Computed values

When Fe3 Ge4 Ir1 La2 (#115) is calculated with DFT (r2SCAN), the energy above the convex hull is 64 meV atom⁻¹, the cohesion energy is 4.99 eV per atom, the DOS at the Fermi level is 0.39 per eV per atom, the band-structure Sommerfeld coefficient γ_band is 9.3 mJ/(mol K²), the calculated density is 8.33 g/cm3 and the E_form (SOC) is -0.538 eV per atom.